Simulation summary

MgZn3O4 (space group Amm2, #38) was studied in r2SCAN+D3(BJ), where its volume of the conventional unit cell equals 187.6 Å³ and its number of formula units Z equals 2.

CdHgZn2S3Se (space group Cm, #8) was studied in PET-OMat-S (machine-learned potential), where its cell volume V equals 385.9 Å³, its number of atoms in the cell equals 16 and its volume per atom equals 24.12 Å³.